1. AgICl (C2/m, no. 12): r2SCAN+rVV10 cell volume per atom 28.4 Å³/atom
2. VAl10 (Fd-3m, no. 227): r²SCAN V 3d electron count per atom (filled states) 4.3, occupied V 3d band center relative to the Fermi level -1.97 eV, Al 3p electron count per atom (filled states) 2.1, occupied Al 3p band center relative to the Fermi level -4.15 eV
3. TlCrI4 (C2/c, no. 15): r2SCAN+U+rVV10 ΔE_f -0.53 eV atom⁻¹
4. ordered Bi2Te0.5S2.5 (C2/m, no. 12), free carriers (electrons): r2SCAN with spin–orbit coupling (remark: The undoped crystal's own electrons and holes change the coefficient by 10 μV/K or more up to 10¹⁸ per cm³ at 300 K, up to 10¹⁹ at 600 K and up to 10²⁰ at 900 K, and the second set's often at heavier doping and lower temperature too. Those values hang on the gap, and on giving electrons and holes the same relaxation time. r2SCAN usually makes a gap too narrow. HSE06 gives these bands a gap of 0.33 eV) maximum PF/τ at 300 K 11 ×10¹⁰ W/(m K² s), maximum PF/τ at 600 K 23 ×10¹⁰ W/(m K² s)
5. Ba3Au5 (Cmcm, no. 63): r²SCAN cell volume per atom 30.0 Å³/atom
6. Zr2TiSe4 (C2/m): r²SCAN N_4d(E_F) of Zr in states/(eV·Zr atom) 0.78, N_3d(E_F) of Ti in states/(eV·Ti atom) 0.68, N_4p(E_F) of Se in states/(eV·Se atom) 0.074
7. wurtzite-stannite Cu2CdSiS4, Cd vacancy defect (v_{Cd}): r2SCAN with HSE06 band edges (remark: further charges may be stable) E(-/2-) - E_VBM 0.40 eV, E_CBM - E(-/2-) 1.93 eV
8. Rh5Cu(010) surface (C2/m, no. 12), d_slab = 7.5 Å: BLYP mean density of states in a window of roughly ±0.2 eV centred on E_F 1.776 states/eV per atom
9. Bi25GaO39 (P1, no. 1), interstitial H (H_{i}), growth conditions most conducive to defect formation: r2SCAN with HSE06 band edges E_form at the VBM (q = +1) -1.38 eV, E_form at the VBM (q = -1) 3.99 eV
10. berndtite (tin disulfide) (P-3m1, no. 164), after r2SCAN+rVV10 structural relaxation: G0W0@HSE06 theoretical E_gap 2.78 eV [expt.: band gap = 2.22 eV (single crystal, n-type, grown by chlorine vapor transport)]
11. Hf4RhIn (P4/mmm, no. 123): r²SCAN shear modulus 54.2 GPa, E 142 GPa, ν 0.31, mass density 12.7 g/cm³, bulk modulus 124 GPa, universal anisotropic index 1.6
12. NbTe4 (P4/mcc), electrons: r2SCAN with spin–orbit coupling (remark: The undoped crystal's own electrons and holes change the coefficient by 10 μV/K or more up to 10²¹ per cm³ at 300 K, up to 10²¹ at 600 K and up to 10²¹ at 900 K, and the second set's often at heavier doping and lower temperature too. Those values hang on the overlap, and on giving electrons and holes the same relaxation time. r2SCAN can close a real gap. HSE06 gives these bands no gap) maximum PF/τ at 300 K 0.83 ×10¹⁰ W/(m K² s), maximum PF/τ at 600 K 2.7 ×10¹⁰ W/(m K² s), maximum PF/τ at 900 K 3.9 ×10¹⁰ W/(m K² s)